Compound  Space group  Functional  Result
SrPbSeS  P4/mmm  r2SCAN+rVV10  cell volume (Z = 1) 112.8 Å³
zinc-blende HgSe  F4̄3m  PBEsol+D3(BJ)-ATM  volume of the unit cell 224.4 Å³; number of formula units Z 4; volume per atom 28.04 Å³
CsAlMo₂O₈  P3̄  DFT-r2SCAN  unit-cell volume 212.6 Å³; number of atoms in the cell 12; volume per atom 17.72 Å³
BaYNiO₄  C2/m  DFT-HSE06  unit-cell volume 744.2 Å³; number of atoms in the cell 56
Rb₂CuTaS₄  Fddd  MACE-MPA-0 (machine-learned potential)  unit cell volume (Z = 8) 1905 Å³
10H-ZnS  P63mc  DFT (LDA)  volume of the conventional unit cell 380.7 Å³; number of atoms in the cell 20
Sr₂MgAs₂  Cmc2₁  DFT-PBEsol  volume of the unit cell 560.9 Å³; number of atoms in the cell 20
NbAl₇  Fm3̄m  DFT-PBEsol  volume of the unit cell (32 atoms) 513.4 Å³; volume per atom 16.04 Å³